DFT-LDA predicts that AgZn₅Si in P4/mmm, tetragonal has a calculated energy band gap of 0.00 eV.
HSE06 + spin-orbit coupling gives electron transport in SnCdGeAsP in P1, triclinic a Seebeck coefficient at 900 K and a carrier concentration of 1e+18 cm⁻³ of -51 μV/K, a Seebeck coefficient at 900 K and a carrier concentration of 1e+19 cm⁻³ of -75 μV/K, a Seebeck coefficient at 900 K and a carrier concentration of 1e+20 cm⁻³ of -165 μV/K and a Seebeck coefficient at 900 K and a carrier concentration of 1e+21 cm⁻³ of -83 μV/K.
r2SCAN meta-GGA predicts that RuCaBa₂O₆ in Fm-3m, cubic has a mean atomic volume of 14.5 A^3/atom.
DFT (PBEsol) predicts that PbGe₁₄Si in P3m1, trigonal has a mean atomic volume of 23.7 A^3/atom.
r²SCAN+rVV10 predicts that Tl3CeSb2Se6 in C2/m has a mean atomic volume of 29.2 A^3/atom.
r2SCAN meta-GGA gives CuNaBa₄O₆ in C2/m, monoclinic a mean atomic volume of 17.7 A^3/atom.
r2SCAN meta-GGA gives B₈O in Pm, monoclinic a modulus of elasticity in shear of 199 GPa, a Young's modulus of 457 GPa, a negative ratio of transverse to axial strain of 0.15, a density ρ of 2.57 g/cm3, a bulk modulus of 216 GPa and a universal anisotropy index A^U of 0.13.
r²SCAN+rVV10 gives TlPdPaS3 in Cmcm a ΔE_hull of 0.0 meV atom⁻¹, a cohesive energy Ec of 5.08 eV per atom, a density ρ of 7.66 g/cm3 and a DFT+SOC formation energy of -1.249 eV per atom.
r2SCAN meta-GGA gives Ti2V4Si3C3 in C2/c a bare plasma frequency ωpl of 3.20 eV, a Fermi-surface rms average of vF of 2.93 ×10⁵ m/s, a λ × ρ0 of 16.1 ×10⁻¹⁶ Ω m², a min. plasma freq. of 1.78 eV, an ωp,max of 3.80 eV and a ρ × λ (best axis) of 12.3 ×10⁻¹⁶ Ω m².
HSE06 hybrid DFT predicts that a Cl-on-O antisite in BaNO₃Cl in Pnma, orthorhombic (site 8d at 0.07 0.55 0.35) (remark: further charges may be stable) has a (+/0) CTL above the VBM of 1.81 eV, a (+/0) CTL below the CBM of 3.08 eV, a (0/-) CTL above the VBM of 2.39 eV and a (0/-) CTL below the CBM of 2.51 eV.
r²SCAN+rVV10 gives I-42d ZnSnP2(101) on I-42d CuGaSe2(101), fit 2 a W_sep of 1.14 J/m², a d_min across the interface of 2.17 Å and an interfacial dipole of -0.11 eV.
r²SCAN + spin-orbit coupling gives IrRhNiFe in Pmm2, orthorhombic an orbital moment μL of Fe for b-axis magnetisation of 0.057 μ_B, an orbital moment μL of Ni for b-axis magnetisation of 0.049 μ_B and a μ_orb of Fe (spins ∥ c) of 0.074 μ_B.